CaPd2Pt (space group R-3m)
functional: r²SCAN
atomic volume: 18.3 Å3/atom

NaNd3GeS7 (space group P6_3, no. 173), (20-21) surface plane
functional: r²SCAN
surface energy σ: 0.64 J m⁻²